Y8Ga3Te4S (space group R-3m, No. 166) by r2SCAN+rVV10 -> ΔE_hull 45 meV/atom, E_coh per atom 4.92 eV/atom, total DOS at the Fermi energy 0.42 per eV per atom, γ_band 15.7 mJ/(mol K²), ρ 5.66 g/cm³, ΔE_f with SOC -1.359 eV/atom
Y2GaS (space group R-3m) by r2SCAN meta-GGA -> ΔE_hull 67 meV/atom, E_coh per atom 4.98 eV/atom, total DOS at the Fermi energy 0.33 per eV per atom, γ_band 3.16 mJ/(mol K²), ρ 4.98 g/cm³
SrMg3Au2 (space group P6/mmm, No. 191) by r2SCAN meta-GGA -> ΔE_hull 17 meV/atom, E_coh per atom 2.87 eV/atom, total DOS at the Fermi energy 0.44 per eV per atom, γ_band 6.18 mJ/(mol K²), ρ 6.63 g/cm³, ΔE_f with SOC -0.582 eV/atom
PdPt9Al2 (space group P4/mmm, No. 123) by r2SCAN meta-GGA -> ΔE_hull 15 meV/atom, E_coh per atom 5.69 eV/atom, total DOS at the Fermi energy 0.85 per eV per atom, γ_band 24.1 mJ/(mol K²), ρ 17.82 g/cm³, ΔE_f with SOC -0.468 eV/atom
La2Ir4Ge3P (space group P-4m2) by r2SCAN meta-GGA -> ΔE_hull 2 meV/atom, E_coh per atom 6.08 eV/atom, total DOS at the Fermi energy 0.36 per eV per atom, γ_band 8.4 mJ/(mol K²), ρ 11.72 g/cm³, ΔE_f with SOC -0.925 eV/atom
Mg6CrVO8 (space group P4/mmm, No. 123) by r2SCAN+U -> ΔE_hull 79 meV/atom, total DOS at the Fermi energy 0.07 per eV per atom, γ_band 2.6 mJ/(mol K²), ρ 4.09 g/cm³
Ca3CuAg2 (space group Pnma, No. 62) by r2SCAN meta-GGA -> ΔE_hull 17 meV/atom, E_coh per atom 2.87 eV/atom, total DOS at the Fermi energy 0.38 per eV per atom, γ_band 5.46 mJ/(mol K²), ρ 4.24 g/cm³
SrPd4CuSb2 (space group R-3m, No. 166) by r2SCAN meta-GGA -> ΔE_hull 98 meV/atom, E_coh per atom 3.92 eV/atom, total DOS at the Fermi energy 0.54 per eV per atom, γ_band 10.16 mJ/(mol K²), ρ 8.62 g/cm³, ΔE_f with SOC -0.513 eV/atom
SrLaSi4 (space group I-4m2, No. 119) by r2SCAN meta-GGA -> ΔE_hull 0.0 meV/atom, E_coh per atom 4.64 eV/atom, total DOS at the Fermi energy 0.30 per eV per atom, γ_band 4.26 mJ/(mol K²), ρ 4.19 g/cm³
LaCoPdP2 (space group P4/nmm, No. 129) by r2SCAN meta-GGA -> ΔE_hull 0.0 meV/atom, E_coh per atom 4.98 eV/atom, total DOS at the Fermi energy 0.38 per eV per atom, γ_band 4.45 mJ/(mol K²), ρ 7.48 g/cm³
MgNb4Pt5 (space group P4/mmm, No. 123) by r2SCAN meta-GGA -> ΔE_hull 5 meV/atom, E_coh per atom 6.33 eV/atom, total DOS at the Fermi energy 0.40 per eV per atom, γ_band 9.3 mJ/(mol K²), ρ 14.22 g/cm³, ΔE_f with SOC -0.734 eV/atom
LaScPt2Al (space group I-4m2, No. 119) by r2SCAN meta-GGA -> ΔE_hull 65 meV/atom, E_coh per atom 5.77 eV/atom, total DOS at the Fermi energy 0.83 per eV per atom, γ_band 9.80 mJ/(mol K²), ρ 9.43 g/cm³, ΔE_f with SOC -1.173 eV/atom
Mg2Cu6As5 (space group I4/mmm) by r2SCAN meta-GGA -> ΔE_hull 160 meV/atom, E_coh per atom 3.23 eV/atom, total DOS at the Fermi energy 0.30 per eV per atom, γ_band 9.1 mJ/(mol K²), ρ 6.24 g/cm³
Zr2TaPt (space group P4/mmm, No. 123) by r2SCAN meta-GGA -> ΔE_hull 102 meV/atom, E_coh per atom 6.77 eV/atom, total DOS at the Fermi energy 0.78 per eV per atom, γ_band 7.40 mJ/(mol K²), ρ 12.03 g/cm³, ΔE_f with SOC -0.510 eV/atom
Cr4GeSiC2 (space group P-6m2, No. 187) by r2SCAN meta-GGA -> ΔE_hull 45 meV/atom, E_coh per atom 4.77 eV/atom, total DOS at the Fermi energy 0.62 per eV per atom, γ_band 11.76 mJ/(mol K²), ρ 6.11 g/cm³
MnBr4 (space group C2/c) by r2SCAN+U+rVV10 -> ΔE_hull 167 meV/atom, total DOS at the Fermi energy 0.42 per eV per atom, γ_band 4.90 mJ/(mol K²), ρ 4.54 g/cm³
La2TiPt4Si3 (space group P-4m2) by r2SCAN meta-GGA -> ΔE_hull 28 meV/atom, E_coh per atom 6.09 eV/atom, total DOS at the Fermi energy 0.53 per eV per atom, γ_band 12.5 mJ/(mol K²), ρ 10.57 g/cm³, ΔE_f with SOC -1.153 eV/atom
CsNpZrTe5 (space group Pmma) by r2SCAN+rVV10 -> ΔE_hull 18 meV/atom, E_coh per atom 4.15 eV/atom, total DOS at the Fermi energy 0.43 per eV per atom, γ_band 8.08 mJ/(mol K²), ρ 6.47 g/cm³, ΔE_f with SOC -1.110 eV/atom
Sc3Pt4Zn4 (space group Immm, No. 71) by r2SCAN meta-GGA -> ΔE_hull 92 meV/atom, E_coh per atom 4.56 eV/atom, total DOS at the Fermi energy 0.41 per eV per atom, γ_band 10.7 mJ/(mol K²), ρ 10.27 g/cm³, ΔE_f with SOC -0.840 eV/atom
Mg2ZrZn4 (space group Immm) by r2SCAN meta-GGA -> ΔE_hull 56 meV/atom, E_coh per atom 2.34 eV/atom, total DOS at the Fermi energy 0.43 per eV per atom, γ_band 7.14 mJ/(mol K²), ρ 5.47 g/cm³
Mg2Ni3Sb (space group R-3m, No. 166) by r2SCAN meta-GGA -> ΔE_hull 74 meV/atom, E_coh per atom 3.55 eV/atom, total DOS at the Fermi energy 0.54 per eV per atom, γ_band 7.62 mJ/(mol K²), ρ 6.42 g/cm³, ΔE_f with SOC -0.227 eV/atom
Cr2MnCo5 (space group I4/mmm) by r2SCAN meta-GGA -> ΔE_hull 171 meV/atom, E_coh per atom 4.12 eV/atom, total DOS at the Fermi energy 0.85 per eV per atom, γ_band 16.00 mJ/(mol K²), ρ 7.96 g/cm³
Ti4Ni2C (space group Fd-3m, No. 227) by r2SCAN meta-GGA -> ΔE_hull 0.0 meV/atom, E_coh per atom 5.66 eV/atom, total DOS at the Fermi energy 0.87 per eV per atom, γ_band 14.35 mJ/(mol K²), ρ 5.83 g/cm³
Cu13Ge2 (space group P-1, No. 2) by r2SCAN meta-GGA -> ΔE_hull 23 meV/atom, E_coh per atom 3.87 eV/atom, total DOS at the Fermi energy 0.26 per eV per atom, γ_band 9.2 mJ/(mol K²), ρ 8.99 g/cm³
Sc2Cr2C3 (space group C2/m, No. 12) by r2SCAN meta-GGA -> ΔE_hull 0.0 meV/atom, E_coh per atom 5.85 eV/atom, total DOS at the Fermi energy 0.29 per eV per atom, γ_band 4.76 mJ/(mol K²), ρ 4.60 g/cm³
Ti4SnSiN2 (space group P-6m2, No. 187) by r2SCAN meta-GGA -> ΔE_hull 77 meV/atom, E_coh per atom 5.75 eV/atom, total DOS at the Fermi energy 0.52 per eV per atom, γ_band 9.84 mJ/(mol K²), ρ 5.73 g/cm³, ΔE_f with SOC -1.219 eV/atom
CaLa2NiPt8 (space group R-3m, No. 166) by r2SCAN meta-GGA -> ΔE_hull 94 meV/atom, E_coh per atom 5.86 eV/atom, total DOS at the Fermi energy 0.55 per eV per atom, γ_band 15.5 mJ/(mol K²), ρ 14.34 g/cm³, ΔE_f with SOC -0.827 eV/atom
ScHfAg6 (space group Pmm2, No. 25) by r2SCAN meta-GGA -> ΔE_hull 49 meV/atom, E_coh per atom 3.55 eV/atom, total DOS at the Fermi energy 0.45 per eV per atom, γ_band 8.56 mJ/(mol K²), ρ 10.04 g/cm³, ΔE_f with SOC -0.097 eV/atom
CaAgSb (space group P6_3/mmc, No. 194) by r2SCAN+rVV10 -> ΔE_hull 26 meV/atom, E_coh per atom 3.51 eV/atom, total DOS at the Fermi energy 0.02 per eV per atom, γ_band 0.15 mJ/(mol K²), ρ 5.91 g/cm³, ΔE_f with SOC -0.779 eV/atom
In2GaSn3 (space group Cmmm) by r2SCAN meta-GGA -> ΔE_hull 154 meV/atom, E_coh per atom 2.75 eV/atom, total DOS at the Fermi energy 0.48 per eV per atom, γ_band 6.84 mJ/(mol K²), ρ 7.09 g/cm³, ΔE_f with SOC 0.157 eV/atom
YTi2Co2 (space group I4/mmm) by r2SCAN meta-GGA -> ΔE_hull 142 meV/atom, E_coh per atom 4.77 eV/atom, total DOS at the Fermi energy 0.65 per eV per atom, γ_band 7.70 mJ/(mol K²), ρ 6.00 g/cm³
GeTe2 (space group Ibam, No. 72) by r2SCAN+rVV10 -> ΔE_hull 61 meV/atom, E_coh per atom 3.01 eV/atom, total DOS at the Fermi energy 0.13 per eV per atom, γ_band 0.90 mJ/(mol K²), ρ 5.25 g/cm³, ΔE_f with SOC 0.015 eV/atom